Computed values

Task: estimate the r²SCAN result for YNiPd (space group Imma, No. 74).
Answer: interband contribution to ε$_2$ at 3 eV 12 and interband contribution to ε$_2$ at 5 eV 7.5

Task: estimate the r²SCAN result for La2PdSn (space group Amm2).
Answer: interband contribution to ε$_2$ at 0.5 eV 45, interband contribution to ε$_2$ at 0.75 eV 41, interband contribution to ε$_2$ at 1 eV 30, interband contribution to ε$_2$ at 1.25 eV 28, interband contribution to ε$_2$ at 1.5 eV 21 and interband contribution to ε$_2$ at 2 eV 16

Q: What does r²SCAN give for La$_5$RhAu$_2$ (space group Pbam, No. 55)?
A: The interband contribution to ε$_2$ at 0.5 eV is 103, the interband contribution to ε$_2$ at 0.75 eV is 64, the interband contribution to ε$_2$ at 1 eV is 38, the interband contribution to ε$_2$ at 1.25 eV is 27, the interband contribution to ε$_2$ at 1.5 eV is 24 and the interband contribution to ε$_2$ at 2 eV is 15.

Q: What does r²SCAN give for Y3Pt4In4 (space group Immm)?
A: The interband contribution to ε$_2$ at 3 eV is 12 and the interband contribution to ε$_2$ at 5 eV is 7.0.

Q: What does r²SCAN give for La$_5$Ir$_3$In$_2$ (space group I2$_1$3, No. 199)?
A: The interband contribution to ε$_2$ at 0.5 eV is 83, the interband contribution to ε$_2$ at 0.75 eV is 37, the interband contribution to ε$_2$ at 1 eV is 21, the interband contribution to ε$_2$ at 1.25 eV is 18, the interband contribution to ε$_2$ at 1.5 eV is 18 and the interband contribution to ε$_2$ at 2 eV is 15.

Task: estimate the r²SCAN result for SrAuSi$_3$ (space group I4mm, No. 107).
Answer: interband contribution to ε$_2$ at 3 eV 19 and interband contribution to ε$_2$ at 5 eV 8.0

Task: estimate the r²SCAN result for Tm$_3$PbC (space group Pm$\bar{3}$m, No. 221).
Answer: interband contribution to ε$_2$ at 0.5 eV 2.4, interband contribution to ε$_2$ at 0.75 eV 4.5, interband contribution to ε$_2$ at 1 eV 13, interband contribution to ε$_2$ at 1.25 eV 13, interband contribution to ε$_2$ at 1.5 eV 16 and interband contribution to ε$_2$ at 2 eV 17

Q: What does r²SCAN give for GaRh$_2$Se$_4$ (space group Fd$\bar{3}$m, No. 227)?
A: The interband contribution to ε$_2$ at 3 eV is 14 and the interband contribution to ε$_2$ at 5 eV is 7.3.

Task: estimate the r²SCAN result for CaTlH (space group P4/nmm, No. 129).
Answer: interband contribution to ε$_2$ at 0.5 eV 24, interband contribution to ε$_2$ at 0.75 eV 14, interband contribution to ε$_2$ at 1 eV 5.8, interband contribution to ε$_2$ at 1.25 eV 5.7, interband contribution to ε$_2$ at 1.5 eV 4.4 and interband contribution to ε$_2$ at 2 eV 27

Q: What does r²SCAN give for Sc$_2$PtAu (space group P4/mmm, No. 123)?
A: The interband contribution to ε$_2$ at 0.5 eV is 32, the interband contribution to ε$_2$ at 0.75 eV is 12, the interband contribution to ε$_2$ at 1 eV is 8.0, the interband contribution to ε$_2$ at 1.25 eV is 6.5, the interband contribution to ε$_2$ at 1.5 eV is 5.6 and the interband contribution to ε$_2$ at 2 eV is 4.6.

Task: estimate the r²SCAN result for CaMgAuAl (space group Amm2, No. 38).
Answer: interband contribution to ε$_2$ at 3 eV 12 and interband contribution to ε$_2$ at 5 eV 3.8

Q: What does r²SCAN give for LaPt$_2$ (space group P6/mmm, No. 191)?
A: The interband contribution to ε$_2$ at 3 eV is 21 and the interband contribution to ε$_2$ at 5 eV is 8.5.